DFT results

PBEsol predicts that KBaAu2 in Fm-3m, cubic has a unit cell volume (16 atoms) of 466.7 Å³ and a volume per atom of 29.17 Å³.
r2SCAN+rVV10 gives C4H4ClNOS in P2_1/c, monoclinic a unit-cell volume of 587.0 Å³, a number of atoms in the cell of 48 and a volume per atom of 12.23 Å³.
PET-OMAD-S (machine-learned potential) gives Pd8SbSe2 in C2/m, monoclinic a unit cell volume (Z = 2) of 345.5 Å³.
PBE gives WPt in Pmma, orthorhombic a cell volume V (4 atoms) of 62.16 Å³ and a volume per atom of 15.54 Å³.
PBEsol predicts that Mn3CoGa4 in P4/mmm, tetragonal has a unit cell volume of 99.63 Å³ and a number of formula units Z of 1.
vdW-DF2 predicts that MgSc4Zr in P4/mmm, tetragonal has a volume of the unit cell of 146.5 Å³, a number of atoms in the cell of 6 and a volume per atom of 24.41 Å³.
r²SCAN predicts that InHF2 in P6_3/mmc, hexagonal has a unit cell volume of 150.0 Å³, a number of formula units Z of 2 and a volume per atom of 18.75 Å³.
r2SCAN+U predicts that Cr3F7 in C2/m, monoclinic has a volume of the conventional unit cell (Z = 4) of 523.2 Å³.
r²SCAN gives Nb2Cr3Si in R-3m, rhombohedral a conventional cell volume (hexagonal axes, Z = 3) of 246.4 Å³.
PET-OMAD-S+D3(BJ) (machine-learned potential) gives B4As3N in P-43m, cubic a cell volume (8 atoms) of 89.85 Å³.
TPSS gives ScAgS2 in P3m1 a volume of the unit cell (4 atoms) of 84.09 Å³.
SevenNet-0 (machine-learned potential) predicts that V8Al in Immm, orthorhombic has a unit-cell volume (Z = 2) of 247.2 Å³.
r2SCAN+rVV10 predicts that YNbPd2Se5 in P1, triclinic has a unit cell volume of 1661 Å³ and a number of atoms in the cell of 72.
MACE-MPA-0 (machine-learned potential) gives In3AuO6 in P-1, triclinic a unit cell volume (10 atoms) of 129.0 Å³ and a volume per atom of 12.90 Å³.
r2SCAN+rVV10 gives Mo2SSeTe2 in P3m1, trigonal a unit cell volume of 134.5 Å³ and a number of formula units Z of 1.
MACE-MPA-0 (machine-learned potential) predicts that SrRuO3 in C2/m, monoclinic has a unit cell volume (Z = 6) of 397.2 Å³ and a volume per atom of 13.24 Å³.